First-principles data

Task: estimate the PBEsol result for La2InO2 in I4/mmm.
Answer: cell volume V (Z = 2) 230.5 Å³

Task: estimate the r2SCAN result for Na3NbO4 in C2.
Answer: cell volume V 191.7 Å³ and number of formula units Z 2

Task: estimate the PBE result for CaN2 in I4/mmm.
Answer: cell volume V 78.29 Å³ and number of atoms in the cell 6

Task: estimate the MACE-MPA-0 (machine-learned potential) result for SnBa2S4 in Ama2.
Answer: cell volume V 881.6 Å³ and number of atoms in the cell 28

Q: What does vdW-DF2 give for InTlTi6N2 in P4/mmm?
A: The cell volume V is 157.6 Å³ and the number of formula units Z is 1.

Task: estimate the PBE result for Ni9Cr4Tb3C2 in P6/mmm.
Answer: cell volume V (18 atoms) 244.3 Å³ and volume per atom 13.57 Å³

Q: What does r2SCAN give for PbSnW6 in Pm-3?
A: The cell volume V is 136.3 Å³ and the number of formula units Z is 1.

Q: What does r²SCAN+D3(BJ)-ATM give for BiAlSb2S6 in R3m?
A: The cell volume V (hexagonal axes, 30 atoms) is 698.7 Å³ and the volume per atom is 23.29 Å³.